Computed values

| formula | space group | method | result |
|---|---|---|---|
| AgSnBi | F-43m | r²SCAN | unit cell volume 329.0 Å³; number of formula units Z 4 |
| SrAlO2F | P31c | r²SCAN | unit-cell volume 448.2 Å³; number of formula units Z 6 |
| ZrTaHf6 | Amm2 | GGA-PBEsol | volume of the conventional unit cell 338.6 Å³; number of atoms in the cell 16 |
| AgIn27As27I | R3 | HSE | unit cell volume (hexagonal axes, Z = 3) 4830 Å³ |